Computed values

tetragonal CaV<sub>4</sub>O<sub>9</sub> (space group P4/n), 600 K
functional: r²SCAN+U
frequency below which heat is carried (50%): 68 cm-1
frequency below which heat is carried (90%): 344 cm-1

monoclinic BaCaCdGa<sub>2</sub>GeO<sub>8</sub> (space group Pc)
functional: r2SCAN
volume: 14.5 Å³ per atom

Ni6SiAs (space group P4/mmm)
functional: r2SCAN
elastic constant (C11): 327 GPa
elastic constant (C12): 170 GPa
elastic constant (C13): 168 GPa
elastic constant (C33): 323 GPa
elastic constant (C44): 105 GPa
elastic constant (C66): 114 GPa

LiLaN (space group P4/nmm)
functional: r2SCAN
volume: 19.4 Å³ per atom